1. ZnO2 (space group Pa-3): r2SCAN mean phonon thermal conductivity κph at a temperature of 300 K 12.64 W m-1 K-1, isotopically pure lattice thermal conductivity κ_pure at 300 K, averaged over x, y and z 12.93 W m-1 K-1
2. MgTe (space group F-43m): PET-OMAD-S (machine-learned potential) mean phonon thermal conductivity κph at a temperature of 300 K 9.773 W m-1 K-1, isotopically pure lattice thermal conductivity κ_pure at 300 K, averaged over x, y and z 10.07 W m-1 K-1
3. Cd5HgSe6 (space group P31m): PET-OMat-S (machine-learned potential) mean phonon thermal conductivity κph at a temperature of 300 K 2.435 W m-1 K-1, lattice thermal conductivity perpendicular to the c axis at 300 K 2.340 W m-1 K-1, lattice thermal conductivity in the c direction at 300 K 2.625 W m-1 K-1, isotopically pure lattice thermal conductivity κ_pure at 300 K, averaged over x, y and z 2.453 W m-1 K-1
4. In2VAsO8 (space group Amm2): PET-OMAD-S (machine-learned potential) mean phonon thermal conductivity κph at a temperature of 300 K 8.187 W m-1 K-1, isotopically pure lattice thermal conductivity κ_pure at 300 K, averaged over x, y and z 8.193 W m-1 K-1
5. tolovkite (IrSbS) (space group P213): PET-MAD-S 1.6 (machine-learned potential) mean phonon thermal conductivity κph at a temperature of 300 K 22.46 W m-1 K-1, isotopically pure lattice thermal conductivity κ_pure at 300 K, averaged over x, y and z 22.80 W m-1 K-1
6. InAlPAs (space group R3m): PET-MAD-S 1.6 (machine-learned potential) mean phonon thermal conductivity κph at a temperature of 300 K 33.25 W m-1 K-1, lattice thermal conductivity perpendicular to the c axis at 300 K 35.12 W m-1 K-1, lattice thermal conductivity in the c direction at 300 K 29.51 W m-1 K-1, isotopically pure lattice thermal conductivity κ_pure at 300 K, averaged over x, y and z 33.33 W m-1 K-1